Calculated properties

Formula & Symmetry & Theory & Result \\
\hline
CrMoN$_{2}$ & P-3m1 & GGA-PBEsol & unit cell volume (Z = 1) 35.38 Å³ \\
cubic spinel CdCr$_{2}$O$_{4}$ & - & r²SCAN+U & unit cell volume 641.8 Å³; number of atoms in the cell 56; volume per atom 11.46 Å³ \\
TiTaNi$_{2}$Al$_{4}$ & Pmm2 & optB86b-vdW & unit-cell volume 115.2 Å³; number of atoms in the cell 8 \\
Ba$_{4}$TeSe$_{3}$ & R-3m & PET-OMat-S+D3(BJ) (machine-learned potential) & cell volume (hexagonal axes) 903.6 Å³; number of formula units Z 3 \\
FeTiTaO$_{6}$ & P4$_{2}$nm & HSE & unit cell volume (Z = 2) 194.6 Å³ \\
LiAl$_{7}$Si$_{2}$N$_{10}$ & Pca2$_{1}$ & r²SCAN & unit cell volume (80 atoms) 813.6 Å³ \\
SrHOI & P6$_{3}$mc & LDA & unit-cell volume (Z = 2) 167.7 Å³; volume per atom 20.97 Å³ \\
SrCO$_{3}$ & Imm2 & SevenNet-0 (machine-learned potential) & volume of the conventional unit cell 143.5 Å³; number of atoms in the cell 10 \\
SOI$_{2}$ & P2$_{1}$/m & rev-vdW-DF2 & unit cell volume (Z = 2) 235.2 Å³ \\
CaFe2Ge2 & C2/m & r²SCAN & conventional cell volume 171.5 Å³; number of formula units Z 2; volume per atom 17.15 Å³ \\
Gd3CuO6 & P-1 & r²SCAN+U & cell volume (Z = 1) 133.7 Å³ \\
MnFe$_{6}$Ga & Fm-3m & r²SCAN & unit cell volume (32 atoms) 383.0 Å³ \\
IrSiO4 & Cmmm & r²SCAN & cell volume (Z = 26) 1446 Å³ \\
MgNbVO$_{2}$F$_{8}$ & Cm & rVV10 & unit cell volume (Z = 2) 392.1 Å³ \\
Zn$_{5}$Ga & R32 & GGA-PBE & volume of the unit cell (hexagonal axes, 18 atoms) 295.6 Å³; volume per atom 16.42 Å³ \\
GaAl$_{3}$N$_{4}$ & Pm & HSE & volume of the unit cell 85.04 Å³; number of formula units Z 1 \\